Computed values

We ran PET-OMat-S (machine-learned potential) on intermetallic Mg2CdSc6Ga3 (Cmmm) and found that its lowest optical phonon at the zone centre (negative if imaginary) is 49.40 cm⁻¹.

We ran DFT (LDA) on lithium scandium telluride (LiScTe2) (R-3m) and found that its lowest optical phonon at the zone centre (negative if imaginary) is 96.99 cm⁻¹.

When sodium ruthenium chloride (Na2RuCl6) (R-3) is calculated with rVV10, the lowest optical phonon at the zone centre (negative if imaginary) is 45.55 cm⁻¹.

When CsCl-type NiAl (under +4.5% shear between [110] and [001]) is calculated with DFT-PBEsol, the lowest optical phonon at the zone centre (negative if imaginary) is 273.3 cm⁻¹.